DFT (r2SCAN) gives La2YbO4I (No. 123) a unit-cell volume of 158.9 Å³ and a number of atoms in the cell of 8.